First-principles data

When InGa3BAs5 in R3m is calculated with PBEsol, the unit cell volume (hexagonal axes) is 657.5 Å³ and the number of formula units Z is 3.
We ran r²SCAN on In7P6Sb in Cm and found that its unit cell volume is 753.7 Å³ and its number of atoms in the cell is 28.
We ran PET-OMat-S (machine-learned potential) on Ga3AsSb2 in I-4m2 and found that its unit cell volume (12 atoms) is 334.7 Å³.
When cubic ZnO2 is calculated with PET-OMat-S+D3(BJ) (machine-learned potential), the unit cell volume (12 atoms) is 119.2 Å³.
We ran r²SCAN on K2LiFe3Se4 in C2/c and found that its unit cell volume (Z = 4) is 892.8 Å³.
When tetragonal MoGe2 is calculated with r²SCAN, the unit cell volume is 90.29 Å³ and the number of formula units Z is 2.
We ran PBEsol on Sr2MgWO6 in P4/mbm and found that its unit cell volume (20 atoms) is 251.2 Å³.
When AgYS2 in R-3m is calculated with r²SCAN, the unit cell volume (hexagonal axes) is 257.4 Å³, the number of formula units Z is 3 and the volume per atom is 21.45 Å³.
We ran PBEsol on Al2TaVO8 in I-4 and found that its unit cell volume (Z = 2) is 226.6 Å³ and its volume per atom is 9.442 Å³.
When CdS2O7 in P1 is calculated with r²SCANh, the unit cell volume (10 atoms) is 141.0 Å³ and the volume per atom is 14.10 Å³.
When Ni2In3 in P-3m1 is calculated with HSE06, the unit cell volume (5 atoms) is 87.99 Å³.
We ran r²SCAN on fluorite CaF2 and found that its unit cell volume is 160.9 Å³ and its number of atoms in the cell is 12.